{"formula": "zinc-blende BiGa", "sg": "F-43m, cubic", "xc": "DFT-r2SCAN", "cell volume V [Å³]": 255.2, "number of formula units Z": 4}